- Rb24BaCd7I40 in I-4m2: HSEsol total magnetic moment 0.00 μB per formula unit
- cubic caesium tin bromide in Pm-3m: DFT-r2SCAN total magnetic moment 0.00 μB per formula unit
- BeSiO3 in Ibam: DFT-HSE06 total magnetic moment 0.00 μB per formula unit
- orthorhombic neodymium ferrite: vdW-DF2 (remark: in its own antiferromagnetic order; 4f moments left out) total magnetic moment 0.00 μB per formula unit
- Sc2Fe3Co in P63/mmc: DFT-r2SCAN total magnetic moment 6.88 μB per formula unit
- In4ClF3 in R3: r2SCAN+rVV10 total magnetic moment 0.00 μB per formula unit
- LuAlO3 (lutetium orthoaluminate) in P63cm: DFT-r2SCAN total magnetic moment 0.00 μB per formula unit
- Ca2Cu2Zn15 in R-3m: r2SCAN+rVV10 total magnetic moment 0.00 μB per formula unit
- AgCuHgGeS4 in I-4: DFT-r2SCAN total magnetic moment 0.00 μB per formula unit
- ZnScCrS4 in Imma: DFT-r2SCAN total magnetic moment 0.00 μB per formula unit
- Fe2LaO in Imma: SOGGA11 (remark: another spin order may be lower) total magnetic moment 0.53 μB per formula unit
- AuAlGeS4 in I-4: r2SCAN+rVV10 total magnetic moment 0.00 μB per formula unit
- Ti6MnSb in Pm-3: DFT-PBEsol total magnetic moment 1.57 μB per formula unit
- melilite-type Gd2Be2GeO7: DFT-r2SCAN (remark: the magnetic order is undecided) total magnetic moment 0.00 μB per formula unit
- Ba3Al2As4 in Pnma: HSEsol total magnetic moment 0.00 μB per formula unit
- AgInO(AsO4) in P-1: r2SCAN+rVV10 total magnetic moment 0.00 μB per formula unit
- Li3AgGe in R-3m: r2SCAN+rVV10 total magnetic moment 0.00 μB per formula unit
- super-tetragonal bismuth iron oxide: LDA+U total magnetic moment 0.00 μB per formula unit
- gupeiite (triiron silicide): DFT (LDA) total magnetic moment 4.97 μB per formula unit
- La2Zr2O5SeS in Cmcm: DFT-r2SCAN total magnetic moment 0.00 μB per formula unit
- Sb8Te9 in R-3m: r2SCAN+rVV10 total magnetic moment 0.00 μB per formula unit
- Cs2PdBr6 in I4/mmm: r2SCAN+rVV10 total magnetic moment 0.00 μB per formula unit
- Li2La2Co15 in R-3m: DFT-r2SCAN total magnetic moment 24.55 μB per formula unit
- YCrO4 in P21/c: r2SCAN+U total magnetic moment 1.00 μB per formula unit